- CaCeAc<sub>2</sub>P<sub>4</sub> (P2/m): r²SCAN+rVV10 shifted to the HSE06 gap refractive index in the long-wavelength limit 3.93, clamped-ion dielectric permittivity ε(∞) 15.4, n at 589 nm 3.00, long-wavelength birefringence 0.206, Δn(589 nm) 0.294, energy at which direct absorption first reaches 1 per micrometre 0.50 eV
- perovskite gadolinium scandate(100), outermost layer 2 O, subsurface GdO, from the bulk band edges: HSE surface ionization energy 7.06 eV
- LaBO<sub>3</sub> (lanthanum borate) (R3m): HSE calculated minimum direct energy gap 6.39 eV, density ρ 5.33 g/cm³, signed distance to the hull of all other phases (positive above) 87 meV atom⁻¹ [experiment: LaBO3 (high-temperature monoclinic, P21/m): density = 5.12 g/cm³ (X-ray density)]
- MnIn<sub>17</sub>Al<sub>18</sub>P<sub>36</sub> (Pm): GGA-PBEsol formation energy -0.36 eV per atom